Simulation summary

Task: estimate the r2SCAN result for VS [P63/mmc] (at 300 K).
Answer: a-axis phonon thermal conductivity κ_ph 22 W/(m·K), lattice thermal conductivity along the b axis 22 W/(m·K) and κ_L,c 26 W/(m·K)

Q: What does r2SCAN give for K2Zn2Be2Si3O11 [Imma] (at 600 K)?
A: The lattice heat conductivity is 1.7 W/(m·K), the lattice contribution to thermal conductivity in the isotopically pure limit is 1.7 W/(m·K), the lattice thermal conductivity of a polycrystal with 100 nm grains is 1.6 W/(m·K), the lattice thermal diffusivity is 0.58 mm²/s, the C_V is 2.98 MJ/(m³ K) and the mode-heat-capacity-weighted average anharmonic linewidth as a percentage of frequency is 5.9.

Task: estimate the r2SCAN+rVV10 result for TeO3 [C2/m] (at 300 K).
Answer: lattice heat conductivity 38 W/(m·K), lattice contribution to thermal conductivity in the isotopically pure limit 40 W/(m·K), lattice thermal conductivity of a polycrystal with 100 nm grains 16 W/(m·K), lattice thermal diffusivity 18 mm²/s, C_V 2.14 MJ/(m³ K) and mode-heat-capacity-weighted average anharmonic linewidth as a percentage of frequency 0.64

Task: estimate the r2SCAN+U+rVV10 result for TlFeBr3 [Pnma] (at 300 K).
Answer: lattice heat conductivity 0.56 W/(m·K), lattice contribution to thermal conductivity in the isotopically pure limit 0.56 W/(m·K), lattice thermal conductivity of a polycrystal with 100 nm grains 0.48 W/(m·K), lattice thermal diffusivity 0.38 mm²/s, C_V 1.47 MJ/(m³ K) and mode-heat-capacity-weighted average anharmonic linewidth as a percentage of frequency 5.2

Q: What does r2SCAN give for rhombohedral Ru₃Sb₂Ti₂ [R3m, #160] (600 K)?
A: The a-axis phonon thermal conductivity κ_ph is 6.1 W/(m·K), the lattice thermal conductivity along the b axis is 6.1 W/(m·K) and the κ_L,c is 4.6 W/(m·K).

Q: What does r2SCAN give for Ba2Sc2O5 [Ima2] (at 300 K)?
A: The lattice heat conductivity is 3.2 W/(m·K), the lattice contribution to thermal conductivity in the isotopically pure limit is 3.2 W/(m·K), the lattice thermal conductivity of a polycrystal with 100 nm grains is 2.1 W/(m·K), the lattice thermal diffusivity is 1.5 mm²/s, the C_V is 2.12 MJ/(m³ K) and the mode-heat-capacity-weighted average anharmonic linewidth as a percentage of frequency is 3.4.

Q: What does r2SCAN give for chalcopyrite MgN₂Si (300 K)?
A: The a-axis phonon thermal conductivity κ_ph is 66 W/(m·K), the lattice thermal conductivity along the b axis is 66 W/(m·K) and the κ_L,c is 58 W/(m·K).
As measured, MgN2Si (Pna21) has a thermal conductivity of 21.9 W/(m K) (ceramic) and a thermal conductivity of 23 W/(m K) (ceramic, 300 K).

Task: estimate the r2SCAN result for monoclinic F₈Zn₂Zr [C2/m, #12] (300 K).
Answer: lattice heat conductivity 2.3 W/(m·K), lattice contribution to thermal conductivity in the isotopically pure limit 2.4 W/(m·K), lattice thermal conductivity of a polycrystal with 100 nm grains 2.0 W/(m·K), lattice thermal diffusivity 0.84 mm²/s, C_V 2.80 MJ/(m³ K) and mode-heat-capacity-weighted average anharmonic linewidth as a percentage of frequency 7.0

Q: What does r2SCAN give for monoclinic C₃GaNSi₃ [Pm, #6] (600 K)?
A: The a-axis phonon thermal conductivity κ_ph is 51 W/(m·K), the lattice thermal conductivity along the b axis is 72 W/(m·K) and the κ_L,c is 52 W/(m·K).

Task: estimate the r2SCAN result for palladinite (OPd) (300 K).
Answer: lattice heat conductivity 83 W/(m·K), lattice contribution to thermal conductivity in the isotopically pure limit 99 W/(m·K), lattice thermal conductivity of a polycrystal with 100 nm grains 37 W/(m·K), lattice thermal diffusivity 32 mm²/s, C_V 2.55 MJ/(m³ K) and mode-heat-capacity-weighted average anharmonic linewidth as a percentage of frequency 0.32

Q: What does r2SCAN+U give for Sr5Mn5O13 [P4/m] (at 300 K)?
A: The lattice heat conductivity is 4.1 W/(m·K), the lattice contribution to thermal conductivity in the isotopically pure limit is 4.1 W/(m·K), the lattice thermal conductivity of a polycrystal with 100 nm grains is 3.1 W/(m·K), the lattice thermal diffusivity is 1.5 mm²/s, the C_V is 2.73 MJ/(m³ K) and the mode-heat-capacity-weighted average anharmonic linewidth as a percentage of frequency is 2.2.

Q: What does r2SCAN give for BaAg2SnS4 [I222] (at 300 K)?
A: The a-axis phonon thermal conductivity κ_ph is 0.76 W/(m·K), the lattice thermal conductivity along the b axis is 0.52 W/(m·K) and the κ_L,c is 0.75 W/(m·K).

Q: What does r2SCAN give for triclinic Zn₃(AsO₄)₂·4H₂O [P1̄, #2] (300 K)?
A: The a-axis phonon thermal conductivity κ_ph is 2.8 W/(m·K), the lattice thermal conductivity along the b axis is 3.9 W/(m·K) and the κ_L,c is 3.0 W/(m·K).

Task: estimate the r2SCAN result for high-pressure clinoenstatite (MgSiO3) [C2/c] (at 600 K).
Answer: a-axis phonon thermal conductivity κ_ph 5.1 W/(m·K), lattice thermal conductivity along the b axis 4.7 W/(m·K) and κ_L,c 8.4 W/(m·K)

Q: What does r2SCAN give for monoclinic ordered RuSb₀.₅As₁.₅ [Pm, #6] (300 K)?
A: The lattice heat conductivity is 22 W/(m·K), the lattice contribution to thermal conductivity in the isotopically pure limit is 23 W/(m·K), the lattice thermal conductivity of a polycrystal with 100 nm grains is 13 W/(m·K), the lattice thermal diffusivity is 10 mm²/s, the C_V is 2.13 MJ/(m³ K) and the mode-heat-capacity-weighted average anharmonic linewidth as a percentage of frequency is 0.31.

Q: What does r2SCAN give for rhombohedral Al₂B₂CaO₇ [R3̄c, #167] (300 K)?
A: The lattice heat conductivity is 4.5 W/(m·K), the lattice contribution to thermal conductivity in the isotopically pure limit is 4.5 W/(m·K), the lattice thermal conductivity of a polycrystal with 100 nm grains is 3.6 W/(m·K), the lattice thermal diffusivity is 2.3 mm²/s, the C_V is 1.94 MJ/(m³ K) and the mode-heat-capacity-weighted average anharmonic linewidth as a percentage of frequency is 2.3.

Q: What does r2SCAN+rVV10 give for wurtzite AsIn (600 K)?
A: The a-axis phonon thermal conductivity κ_ph is 9.2 W/(m·K), the lattice thermal conductivity along the b axis is 9.2 W/(m·K) and the κ_L,c is 9.7 W/(m·K).

Q: What does r2SCAN+rVV10 give for hexagonal AsSc₃Te₃ [P6₃/m, #176] (300 K) (remark: metallic, and in good metals electrons carry most of the heat; the lattice part leaves out scattering by electrons, so may be too high)?
A: The lattice heat conductivity is 2.7 W/(m·K), the lattice contribution to thermal conductivity in the isotopically pure limit is 2.8 W/(m·K), the lattice thermal conductivity of a polycrystal with 100 nm grains is 1.8 W/(m·K), the lattice thermal diffusivity is 2.1 mm²/s, the C_V is 1.30 MJ/(m³ K) and the mode-heat-capacity-weighted average anharmonic linewidth as a percentage of frequency is 1.6.

Task: estimate the r2SCAN result for Y2SiO4S [Pbcm] (at 600 K).
Answer: lattice heat conductivity 2.2 W/(m·K), lattice contribution to thermal conductivity in the isotopically pure limit 2.2 W/(m·K), lattice thermal conductivity of a polycrystal with 100 nm grains 2.0 W/(m·K), lattice thermal diffusivity 0.82 mm²/s, C_V 2.69 MJ/(m³ K) and mode-heat-capacity-weighted average anharmonic linewidth as a percentage of frequency 3.5

Q: What does r2SCAN+U+rVV10 give for VBr2 [P-3m1] (at 600 K)?
A: The lattice heat conductivity is 4.2 W/(m·K), the lattice contribution to thermal conductivity in the isotopically pure limit is 4.2 W/(m·K), the lattice thermal conductivity of a polycrystal with 100 nm grains is 3.4 W/(m·K), the lattice thermal diffusivity is 2.6 mm²/s, the C_V is 1.60 MJ/(m³ K) and the mode-heat-capacity-weighted average anharmonic linewidth as a percentage of frequency is 2.1.

Task: estimate the r2SCAN+U result for tetragonal AlCoGaO₄ [P4₁, #76] (300 K).
Answer: a-axis phonon thermal conductivity κ_ph 27 W/(m·K), lattice thermal conductivity along the b axis 27 W/(m·K) and κ_L,c 29 W/(m·K)

Task: estimate the r2SCAN+U result for monoclinic LaO₈P₂Ti [C2, #5] (600 K).
Answer: a-axis phonon thermal conductivity κ_ph 1.6 W/(m·K), lattice thermal conductivity along the b axis 2.0 W/(m·K) and κ_L,c 1.6 W/(m·K)

Q: What does r2SCAN+U give for Bi2NiO6 [P42/mnm] (at 600 K)?
A: The a-axis phonon thermal conductivity κ_ph is 4.9 W/(m·K), the lattice thermal conductivity along the b axis is 4.9 W/(m·K) and the κ_L,c is 5.1 W/(m·K).

Q: What does r2SCAN+U give for tetragonal GeO₄V [I4₁md, #109] (600 K)?
A: The a-axis phonon thermal conductivity κ_ph is 8.0 W/(m·K), the lattice thermal conductivity along the b axis is 8.0 W/(m·K) and the κ_L,c is 10 W/(m·K).